- MgAlGaHfO6 (space group R3, #146): PBEsol volume 10.1 Å³ per atom